Calculated properties

At the r2SCAN level, AgZr2Mg (P4mm, No. 99) shows a total spin moment of 0.00 μB/formula unit.
According to r2SCAN, InIrSc2 (P4/mmm, No. 123) has a total spin moment of 0.00 μB/formula unit.
At the r2SCAN+D4 level, P3O2F11 (P1) shows a total spin moment of 0.00 μB/formula unit.
At the LDA level, MnNaKH6 (P4_2/mmc, No. 131) (remark: another spin order may be lower) shows a total spin moment of 3.00 μB/formula unit.
At the PBE level, RbScS2O8 (P-3, No. 147) shows a total spin moment of 0.00 μB/formula unit.
According to r2SCAN, Ca2Os3Rh (P63/mmc) has a total spin moment of 0.00 μB/formula unit.
At the r2SCAN level, Rh3ScGe (P4/nmm, No. 129) (remark: the magnetic order is undecided) shows a total spin moment of 0.00 μB/formula unit.
At the r2SCAN level, MnCoGa2 (P4/mmm) shows a total spin moment of 2.58 μB/formula unit.
According to r2SCAN, NiTa4B (P4/mcc, No. 124) has a total spin moment of 0.00 μB/formula unit.
At the r2SCAN level, ScBa2RaS4F (I4/mcm, No. 140) shows a total spin moment of 0.00 μB/formula unit.
At the LDA level, B20 MnSi (P2_13, No. 198) shows a total spin moment of 0.69 μB/formula unit.
At the r2SCAN level, Pt2Sc2Li (Immm, No. 71) shows a total spin moment of 0.00 μB/formula unit.
According to r2SCAN, ScAuBa2O6 (Fm-3m, No. 225) has a total spin moment of 0.00 μB/formula unit.
According to PBEsol, Ce2AuP2O (C2/m) (remark: another spin order may be lower) has a total spin moment of 1.43 μB/formula unit.
At the r2SCAN level, KCu6AlAs2 (R-3m) shows a total spin moment of 0.00 μB/formula unit.
At the PBEsol level, In2Co6Mn3Sb (P-3m1, No. 164) (remark: another spin order may be lower) shows a total spin moment of 14.36 μB/formula unit.
According to r2SCAN, GeSi2O6 (C2, No. 5) has a total spin moment of 0.00 μB/formula unit.
At the r2SCAN level, Sn5Co7Fe14Ta19Zr2Sr8Sb16S8 (Imm2, No. 44) shows a total spin moment of 0.00 μB/formula unit.
At the PBE level, LuNiIn2Al2 (Cmcm) shows a total spin moment of 0.00 μB/formula unit.
At the r2SCAN+rVV10 level, Zr3Tl4Se8 (R-3m, No. 166) shows a total spin moment of 0.00 μB/formula unit.
At the r2SCAN+U level, PuRb4F10 (C2/m, No. 12) shows a total spin moment of 0.00 μB/formula unit.
According to r2SCAN+rVV10, CuC2S2 (C2/m, No. 12) has a total spin moment of 0.00 μB/formula unit.
At the r2SCAN+rVV10 level, ZrCe2K3Se6 (C2/m, No. 12) shows a total spin moment of 0.00 μB/formula unit.
According to r2SCAN+rVV10, Sn3Bi2I6 (R-3m, No. 166) has a total spin moment of 0.00 μB/formula unit.